r²SCAN run on tetragonal Sr2Au4In2Al (space group #139) finished: spectral width of the indefinite-permittivity range = 0.00 eV, average interband contribution to Im(ε) in the 800–2500 nm range = 29
r²SCAN run on tetragonal LaAu4Zn2 (space group #139) finished: spectral width of the indefinite-permittivity range = 0.00 eV, average interband contribution to Im(ε) in the 800–2500 nm range = 31